orthorhombic Sb2S3(100)/rhombohedral Cs2O(0001) was studied in r2SCAN+rVV10 with HSE06 band edges, where its valence-band edge of Sb2S3 above that of Cs2O equals -1.31 eV and its conduction-band edge of Sb2S3 above that of Cs2O equals -1.79 eV. the Cr6 Dy1 Ge6 (100) surface (Amm2) (top layer half a plane of DyGe2, then 3 Cr) was studied in DFT (r2SCAN), where its outward shift δz of outer Dy atoms with respect to mid-slab equals -0.06 Å and its outward shift δz of outer Ge atoms with respect to mid-slab equals -0.07 Å. Within DFT (r2SCAN), Co1 Ti5 (P6_3/mmc) is found to have an unscreened plasma frequency of 2.45 eV, a root mean square (RMS) electron velocity on the Fermi surface of 1.82 ×10⁵ m/s, a ρλ of 16.4 ×10⁻¹⁶ Ω m², a lowest Drude plasma frequency of 2.33 eV, a largest principal value of ωp of 2.50 eV and a resistivity scaling figure of merit ρλ for the best axis of 15.8 ×10⁻¹⁶ Ω m². rocksalt strontium monotelluride was studied in r2SCAN+rVV10, where its strontium phonon band centre equals 106 cm-1 and its tellurium phonon band centre equals 90 cm-1. Within hybrid DFT (HSE06), a substitutional vanadium impurity at the tin site in Ag2 Mg1 S4 Sn1 (P-42m) is found to have a (+1/0) thermodynamic transition level above the valence band edge of 0.17 eV, a (+1/0) thermodynamic transition level below the conduction band edge of 1.42 eV, a (0/-1) thermodynamic transition level above the valence band edge of 0.99 eV and a (0/-1) thermodynamic transition level below the conduction band edge of 0.60 eV. B1 Fe1 La1 (P4/nmm) was studied in revTPSS, where its volume per atom equals 17.9 Å3/atom. LaYNi4 (F-43m) was studied in DFT (r2SCAN), where its 5d-projected local density of states at the Fermi level per eV per lanthanum atom equals 0.30, its 4f-projected local density of states at the Fermi level per eV per lanthanum atom equals 0.052, its 4d-projected local density of states at the Fermi level per eV per yttrium atom equals 0.32 and its 3d-projected local density of states at the Fermi level per eV per nickel atom equals 0.31. Within DFT (r2SCAN), Mn3 Ni1 Rh4 (Pmmm) is found to have an unscreened plasma frequency of 4.54 eV, a root mean square (RMS) electron velocity on the Fermi surface of 3.47 ×10⁵ m/s, a ρλ of 9.05 ×10⁻¹⁶ Ω m², a lowest Drude plasma frequency of 4.09 eV, a largest principal value of ωp of 4.96 eV and a resistivity scaling figure of merit ρλ for the best axis of 7.88 ×10⁻¹⁶ Ω m². Hf5 N5 Sc1 (C2/m) was studied in DFT-LDA, where its B0 equals 256 GPa. Co1 Ga3 Sc3 (C2/m) was studied in DFT (r2SCAN), where its magnetic moment equals 0.00 μB per atom. Al1 Ga2 In1 O6 (R-3) was studied in MACE-MPA-0 (machine-learned potential), where its B0 equals 160 GPa. Cu3 Fe1 Ni4 (I4/mmm) was studied in DFT (r2SCAN), where its B0 equals 193 GPa. Lu3Ga5O12 (Ia-3d) was studied in DFT (r2SCAN), where its B0 equals 182 GPa. SrCa2YPd (P4/mmm) was studied in DFT (r2SCAN), where its Pd quadrupolar coupling constant CQ (absolute value) equals 216 MHz and its highest pure quadrupole resonance frequency of palladium equals 64.8 MHz. Li6Sr3Ta2O11 (Pmma) was studied in DFT (r2SCAN), where its one-dimensional rms displacement of Li atoms at 0 K equals 0.084 Å, its one-dimensional rms displacement of Sr atoms at 0 K equals 0.038 Å, its one-dimensional rms displacement of Ta atoms at 0 K equals 0.028 Å and its one-dimensional rms displacement of O atoms at 0 K equals 0.057 Å. N-type conduction in Ca6 S8 Zr1 (Fm-3m) was studied in r2SCAN+SOC, where its Seebeck coefficient at 300 K and a carrier concentration of 1e+18 cm⁻³ equals -564 uV/K, its Seebeck coefficient at 300 K and a carrier concentration of 1e+19 cm⁻³ equals -368 uV/K, its Seebeck coefficient at 300 K and a carrier concentration of 1e+20 cm⁻³ equals -186 uV/K and its Seebeck coefficient at 300 K and a carrier concentration of 1e+21 cm⁻³ equals -60 uV/K.